At the DFT (PBEsol) level, Al5PtMg (space group P4/mmm, tetragonal) shows a bulk modulus of 93 GPa. At the r²SCAN+rVV10 level, TlGd3O (space group Pm-3m, cubic) shows a mean atomic volume of 22.3 Å^3/atom. At the r2SCAN meta-GGA level, La6AsP2Sb3 (space group C2/m, monoclinic) shows a mean atomic volume of 31.8 Å^3/atom. At the r2SCAN meta-GGA level, AlNi2Mg3La2 (space group Cm, monoclinic) shows a free-carrier plasma frequency of 2.57 eV, an rms band velocity at the Fermi level of 3.50 ×10⁵ m/s, a λ × ρ_0 of 27.8 ×10⁻¹⁶ Ω m², a lowest free-carrier plasma energy of 1.91 eV, a maximum plasma frequency of 3.38 eV and a product of bulk resistivity and mean free path (ρ_0λ) along the optimal axis of 17.3 ×10⁻¹⁶ Ω m². According to r2SCAN meta-GGA, Sr3YbRhO6 (space group R-3c) (at 600 K) has an intragrain lattice thermal conductivity along a for a grain size of 100 nm of 1.8 W m-1 K-1, a phonon thermal conductivity in the b direction inside one 100 nm grain of 1.8 W m-1 K-1 and a lattice contribution to the thermal conductivity along c within one grain of size 100 nm of 3.1 W m-1 K-1. At the HSE06+SOC level, conduction electrons in Re4Si7 (space group Cm, monoclinic) shows a maximum S²σ/τ at room temperature of 9.2 ×10¹⁰ W/(m K² s), a maximum S²σ/τ at 600 K of 23 ×10¹⁰ W/(m K² s) and a maximum S²σ/τ at 900 K of 37 ×10¹⁰ W/(m K² s). According to r2SCAN meta-GGA, Al3ZnSr (space group I4mm, tetragonal) has a ρλ product along the least favorable axis of 55.9 ×10⁻¹⁶ Ω m². According to r²SCAN+rVV10, C13H22N2O2 (space group P-1, triclinic) has a mean atomic volume of 7.8 Å^3/atom. At the r2SCAN meta-GGA level, ScAgBaSeS2 (space group Cmcm, orthorhombic) shows an ε_inf of 6.82, a phonon contribution to the static permittivity of 20.8, an index of refraction (n) of 2.61, a birefringence Δn of 0.278, a reflectivity below the band gap of 0.199 and an electronic polarizability volume of 22.7 Å³ per formula unit. According to r2SCAN meta-GGA, Al4CoSc2Si2 (space group I4/mmm, tetragonal) has a magnitude of e²qQ/h at the Co site of 30.9 MHz, a highest Co NQR frequency of 6.62 MHz, a main component V_zz of the EFG tensor at Al of 3.61 ×10²¹ V/m², an asymmetry parameter η of the Al EFG tensor of 0.92, a magnitude of e²qQ/h at the Al site of 12.8 MHz and a highest Al NQR frequency of 3.43 MHz. According to r2SCAN meta-GGA, AuSr2Ge2 (space group C2/m, monoclinic) has a C44 of 39.0 GPa, a C55 of 31.8 GPa, a C66 of 28.5 GPa, a C15 of -11.6 GPa, a C25 of 0.6 GPa and a C35 of -15.8 GPa. According to r2SCAN meta-GGA, Pt3Sr4Ge (space group Pmm2, orthorhombic) has a main component V_zz of the EFG tensor at Ge of -2.03 ×10²¹ V/m² and a magnitude of e²qQ/h at the Ge site of 9.62 MHz. At the r²SCAN+rVV10 with HSE06 band edges level, Pnna GeAsSe(001) on top of P-31m Li2ZrF6(20-21) shows a ΔE_v (GeAsSe relative to Li2ZrF6) of 5.75 eV and a ΔE_c (GeAsSe relative to Li2ZrF6) of -0.957 eV. At the r2SCAN meta-GGA level, InAg2F5 (space group Pnma, orthorhombic) shows an average atomic basin volume of silver from Bader analysis of 17.5 Å³, an average atomic basin volume of indium from Bader analysis of 10.8 Å³ and an average atomic basin volume of fluorine from Bader analysis of 12.2 Å³. According to HSE06 hybrid DFT, a randomly mixed alloy of PbxMg1−xSe (x = 0.756) (space group Fm-3m, cubic) has a calculated E_gap of 1.42 eV. At the r2SCAN meta-GGA level, Mg2AsN3 (space group Cmc2_1, orthorhombic) shows a dν/dP of the highest-wavenumber mode of 5.8 cm-1/GPa, a Grüneisen parameter of the highest-frequency mode of 0.97, a minimum mode Grüneisen parameter for frequencies at or above 50 cm-1 of 0.31 and a K of 140 GPa.